crystal; space group; theory; remark; result
zinc-blende InP; F-43m; r²SCAN and r²SCAN+rVV10; signs depend on the cell's orientation; ionic part of the EO coefficient r41 0.76 pm/V
LaY3Sc4O12; Pm; r2SCAN meta-GGA; signs depend on the cell's orientation; "ionic part of the EO coefficient r42 -0.49 pm/V; ionic part of the EO coefficient r23 0.48 pm/V; ionic part of the EO coefficient r62 0.35 pm/V; ionic part of the EO coefficient r21 -0.42 pm/V; ionic part of the EO coefficient r33 -0.29 pm/V; ionic part of the EO coefficient r13 0.22 pm/V"
ZnGaON; Pca2_1; r2SCAN meta-GGA; signs depend on the cell's orientation; "ionic part of the EO coefficient r33 0.50 pm/V; ionic part of the EO coefficient r13 -0.69 pm/V; ionic part of the EO coefficient r23 -0.63 pm/V; ionic part of the EO coefficient r51 -0.36 pm/V; ionic part of the EO coefficient r42 -0.26 pm/V"
CuPt-type InGaP2; -; r2SCAN meta-GGA; signs depend on the cell's orientation; "ionic part of the EO coefficient r33 0.68 pm/V; ionic part of the EO coefficient r22 -0.62 pm/V; ionic part of the EO coefficient r51 -0.38 pm/V; ionic part of the EO coefficient r13 -0.47 pm/V"
CaAl2SiN4; Pmn2_1; r2SCAN meta-GGA; signs depend on the cell's orientation; "ionic part of the EO coefficient r23 0.51 pm/V; ionic part of the EO coefficient r42 0.43 pm/V; ionic part of the EO coefficient r51 0.37 pm/V; ionic part of the EO coefficient r13 0.36 pm/V"
wurtzite-derived ZnSiN2; -; r2SCAN meta-GGA; signs depend on the cell's orientation; "ionic part of the EO coefficient r13 -0.43 pm/V; ionic part of the EO coefficient r42 -0.15 pm/V; ionic part of the EO coefficient r23 -0.46 pm/V; ionic part of the EO coefficient r51 -0.18 pm/V; ionic part of the EO coefficient r33 0.42 pm/V"
Nb2RuPdSn2; I-42d; r2SCAN meta-GGA; signs depend on the cell's orientation; "ionic part of the EO coefficient r63 1.06 pm/V; ionic part of the EO coefficient r41 0.87 pm/V"
MgZnTe2; Pmn2_1; r²SCAN and r²SCAN+rVV10; signs depend on the cell's orientation; "ionic part of the EO coefficient r13 0.20 pm/V; ionic part of the EO coefficient r51 -0.05 pm/V; ionic part of the EO coefficient r23 -0.02 pm/V; ionic part of the EO coefficient r42 0.02 pm/V; ionic part of the EO coefficient r33 -0.02 pm/V"